Compound & Symmetry & Case & Theory & Remark & Result \\
\hline
trigonal Ba$_3$Fe$_2$HfO$_9$ & #164 & - & r2SCAN+U & - & nearest-neighbour Fe–O distance 1.96 Å; nearest-neighbour Hf–O distance 2.08 Å; nearest-neighbour Ba–O distance 2.80 Å \\
Ni4FeS4 & I-42m & (101) surface, ending in half a plane of Ni over S, Ni, S and NiFe & r2SCAN & - & work function φ 5.28 eV \\
tetragonal MgIn$_3$ & #139 & on the lattice of TiIn3 & OFR2 & - & density of electronic states g(E) within roughly 0.2 eV on either side of the Fermi level 0.366 states/eV per atom; average v$_F$ 13.55 10⁵ m/s \\
monoclinic La$_4$Te$_3$S$_4$ & #12 & - & r2SCAN + spin-orbit coupling & - & σ/τ (undoped, 900 K) 0.00015 ×10¹⁸ per Ω m s \\
ZrNi6Al & P4/mmm & at 16 GPa & PBEsol & - & minimum optical phonon frequency ω$_{min}$ at the Γ point (imaginary modes negative) 161.4 1/cm \\
monoclinic ScP$_3$O$_9$ & #9 & - & r2SCAN + spin-orbit coupling & - & spin-splitting energy ΔE (VB) 0.00 meV; conduction band spin-splitting energy 0.00 meV \\
monoclinic CsThReN$_4$ & #11 & - & r2SCAN shifted to the HSE06 gap & - & direct absorption edge (α = 1 μm⁻¹) 3.57 eV; theoretical blueshift of the absorption onset from the bandgap 0.20 eV; direct absorption edge (α = 10 μm⁻¹) 3.74 eV; α$_{direct}$ at λ = 589 nm 0.00 per μm; photovoltaic efficiency limit of a 0.5 μm film from direct optical transitions 1.0 % \\
orthorhombic K$_3$PuO$_4$ & #65 & - & r2SCAN & - & convex hull distance ΔE$_{hull}$ 0.0 meV per atom; cohesive energy E$_c$ 4.49 eV/atom; crystallographic density D$_x$ 5.02 g/cm³; ΔE$_f$ with SOC -2.382 eV/atom \\
LaScPd5Si2 & P4/mmm & - & r2SCAN & - & formation energy -0.84 eV/atom \\
Ca2(BO3)Cl & P21/c & at 300 K & r2SCAN & - & cubic force at classical thermal amplitudes (% of harmonic) 14; four-phonon percentage of the total scattering rate of heat-carrying phonons 9; 100 × κ$_C$/(κ$_P$ + κ$_C$) 10 \\
monoclinic In$_2$Te$_3$ & #9 & - & r2SCAN + spin-orbit coupling & The undoped crystal's own electrons and holes change the coefficient by 10 μV/K or more up to 10¹⁸ per cm³ at 900 K, and the second set's often at heavier doping and lower temperature too. Those values hang on the gap, and on giving electrons and holes the same relaxation time. r2SCAN usually makes a gap too narrow. HSE06 gives these bands a gap of 1.03 eV & Seebeck coefficient S (undoped, DOS scattering, 600 K) -603 uV/K; Seebeck coefficient S (undoped, DOS scattering, 900 K) -393 uV/K \\
RbLiSe & P4/nmm & neutral Li-on-Se antisite, 24-atom cell & PBEsol & - & theoretical largest spacing between adjacent energy levels near the Fermi level 0.893 eV; theoretical E$_{LUMO}$ − E$_{HOMO}$ 0.000 eV \\
MnPt2Al & - & (110) film, about 12 Å thick & LDA & not the ground state & total magnetic moment per atom 1.04 μB per atom \\
tetragonal Cu$_2$GaAlTe$_4$ & #121 & - & r2SCAN+rVV10 & - & compression modulus 59 GPa \\
BaCu2MnCl8 & C2/m & - & r2SCAN+U+rVV10 & - & per-atom electron population of the occupied Cl(3p) states 5.6; occupied Cl 3p band centre relative to the VBM -2.31 eV \\
NaScCl4 & Pbcn & holes & HSE06 + spin-orbit coupling & The holes are so heavy that they may hop rather than move in bands, which the calculation assumes & S at carrier concentration 1e+18 cm⁻³ and T = 900 K 817 uV/K; S at carrier concentration 1e+19 cm⁻³ and T = 900 K 618 uV/K; S at carrier concentration 1e+20 cm⁻³ and T = 900 K 420 uV/K; S at carrier concentration 1e+21 cm⁻³ and T = 900 K 224 uV/K \\
rhombohedral MoTeS & #160 & - & r2SCAN+rVV10 and r2SCAN & - & C$_{11}$ 177 GPa; C$_{12}$ 42.8 GPa; C$_{13}$ 15.8 GPa; C$_{33}$ 49.8 GPa; C$_{44}$ 19.6 GPa; C$_{14}$ 4.8 GPa \\
cubic Ba$_2$FeInO$_6$ & #225 & - & r2SCAN+U & - & ε′(633 nm) 0.99; ε$_2$ at 633 nm 2.5 \\
Ge5SbTe7 & Cm & - & r2SCAN+rVV10 & - & per-atom electron population of the occupied Ge(4s) states 1.8; normalized first moment of the occupied Ge 4s projected density of states about E$_F$ -7.42 eV; per-atom electron population of the occupied Ge(4p) states 2.3; per-atom electron population of the occupied Sb(5s) states 1.9; normalized first moment of the occupied Sb 5s projected density of states about E$_F$ -9.06 eV; per-atom electron population of the occupied Sb(5p) states 2.8 \\
Mg11Rh2 & I-43m & - & r2SCAN & - & ε′(633 nm) -8.9; ε$_2$ at 633 nm 22 \\
triclinic Ag$_7$Zn$_3$Al$_2$ & #2 & - & r2SCAN & - & resistivity × MFP, worst axis 16.7 ×10⁻¹⁶ Ω m² \\
Na3Ag3W2O6F6 & R-3 & N on O's site, in equilibrium with the phases into which the crystal would decompose & r2SCAN with HSE06 band edges & - & ΔE$_f$(q = 0) with the Fermi energy at the VBM 4.24 eV; ΔE$_f$(q = -1) with the Fermi energy at the VBM 5.74 eV \\
monoclinic CsLiMgS$_2$ & #12 & - & PBEsol & - & cell volume per atom 24.4 A^3/atom \\
Ba2Cu2IrO6 & R-3m & (01-12) surface, ending in BaO over Cu & r2SCAN & - & directionally averaged tensile surface stress 0.0 N/m \\